LaMg2InSn (space group I4mm) by r2SCAN meta-GGA -> average volume per atom 26.6 Å^3/atom
CsMgAgO2 (space group Cmme, #67) by DFT (PBEsol) -> average volume per atom 18.8 Å^3/atom
Ba3Mo2O8 (space group C2) by r2SCAN+U -> average volume per atom 16.9 Å^3/atom
SrIrCu3 (space group Cmcm) by r2SCAN meta-GGA -> average volume per atom 17.1 Å^3/atom